Simulation summary

Q: What does r2SCAN give for CsH2I (Pmmn)?
A: The unit-cell volume (Z = 2) is 253.6 Å³ and the volume per atom is 31.70 Å³.

Task: estimate the PBEsol result for In3AlN2Sb2 (Cm).
Answer: unit-cell volume 344.6 Å³, number of formula units Z 2 and volume per atom 21.54 Å³

Q: What does LDA give for Ag$_3$HfF$_7$ (R3m)?
A: The volume of the unit cell (hexagonal axes, 33 atoms) is 429.8 Å³.

Q: What does r2SCAN give for Nb$_7$Co (Pm$\bar{3}$)?
A: The volume of the unit cell is 138.2 Å³ and the number of formula units Z is 1.